Calculated properties

r2SCAN+rVV10 run on a-Si0.62H0.24N0.07O0.07 (density 2.115 g/cm³) (remark: a learned potential made the glass; the alloy has partly unmixed) finished: pressure in the simulation cell = 1.3 GPa